First-principles data

- Pd2AuBi (Fm-3m), (100) surface, ending in half a plane of Pd over AuBi: DFT (r2SCAN) workfunction 4.5 eV
- BaAsS₃ (P2₁/c, no. 14): r2SCAN+rVV10 average self-force constant of Ba 63 N/m, average self-force constant of As 327 N/m, average self-force constant of S 119 N/m